Simulation summary

GeSeS₃ (C2/c) was studied in r2SCAN+rVV10, where its theoretical density equals 3.25 g/cm3, its decomposition energy (negative if stable) equals 44 meV per atom and its E_coh equals 3.39 eV per atom.
Ba2Bi2O2TeS2 (C2/m) was studied in HSE06, where its theoretical density equals 6.095 g/cm3, its mean nearest-neighbor separation equals 2.461 Å, its lattice constant a equals 13.67 Å, its b lattice parameter equals 4.147 Å, its c lattice constant equals 10.46 Å and its lattice angle β of the conventional cell equals 122.6 °.
Ag₅Te₄ (Pmm2) was studied in r2SCAN, where its theoretical density equals 7.32 g/cm3, its decomposition energy (negative if stable) equals 69 meV per atom, its E_coh equals 2.62 eV per atom and its N(EF) equals 0.54 per eV per atom.
Within r2SCAN, BCT-zinc oxide is found to have a theoretical density of 5.439 g/cm3, a mean nearest-neighbor separation of 1.943 Å, a lattice constant a of 5.530 Å, a c lattice constant of 3.250 Å and a mean distance d_avg of the 4 nearest atoms from the Zn site of 1.977 Å. Experiment gives ZnO (zincite, P63mc) a density of 5.6 g/cm³.
Within r2SCAN+rVV10, amorphous SiO₂-B₂O₃-Li₂O (molar ratio 70.1:26:3.9) (remark: a learned potential made the glass) is found to have a mass per unit volume of 2.18 g/cm3.
HfTi₄Ta₄W (P4/m) (spin polarization neglected) was studied in r2SCAN, where its theoretical density equals 11.88 g/cm3, its E_coh equals 6.39 eV per atom and its N(EF) equals 1.47 per eV per atom.
Within r2SCAN, ordered NiIn₀.₂Al₀.₈ (P4/mmm) is found to have a theoretical density of 6.91 g/cm3, a decomposition energy (negative if stable) of 28 meV per atom, an E_coh of 4.56 eV per atom and a N(EF) of 0.42 per eV per atom.
Within r2SCAN, ZrAl₄C₄ (P3̄m1) is found to have a theoretical density of 3.87 g/cm3, a decomposition energy (negative if stable) of 18 meV per atom, an E_coh of 6.01 eV per atom and a N(EF) of 0.14 per eV per atom.